r2SCAN meta-GGA predicts that Sc2AlB2 in Cmmm, #65 has a unit cell volume of 134.8 Å³, a number of formula units Z of 2 and a volume per atom of 13.48 Å³.

DFT (PBEsol) gives Hg2Cd2O3S in P4/mmm, #123 a cell volume V of 123.7 Å³ and a number of formula units Z of 1.

PET-OMAD-S (machine-learned potential) predicts that LiBaBi in P63/mmc, #194 has a unit cell volume of 193.6 Å³ and a number of formula units Z of 2.

r2SCAN meta-GGA gives CsMgAs in P4/nmm, #129 a volume of the unit cell (Z = 2) of 186.6 Å³.

HSE06 hybrid DFT predicts that Gd3TiO5N in Cmc21, #36 has a unit-cell volume (40 atoms) of 566.0 Å³.

r2SCAN meta-GGA predicts that Hf8Rh5B6 in Pm-3m, #221 has a unit cell volume (Z = 1) of 280.1 Å³.

r²SCAN+D4 gives 2H-tungsten disulphide a unit cell volume (Z = 2) of 109.4 Å³.

PET-OMAD-S (machine-learned potential) gives Hf3ScZn2Al6 in R3m, #160 a cell volume (hexagonal axes) of 602.8 Å³ and a number of atoms in the cell of 36.

optB88-vdW gives TiMoSe2Te2 in P-6m2, #187 a volume of the unit cell of 149.4 Å³ and a number of formula units Z of 1.

r2SCAN meta-GGA predicts that MoHfCN in I-4m2 has a unit cell volume of 179.4 Å³ and a number of atoms in the cell of 16.

r2SCAN meta-GGA predicts that In6Al7 in R-3m, #166 has a unit cell volume (hexagonal axes, Z = 3) of 814.3 Å³.

r²SCAN+rVV10 predicts that wurtzite InP in P63mc has a cell volume of 102.0 Å³, a number of atoms in the cell of 4 and a volume per atom of 25.49 Å³.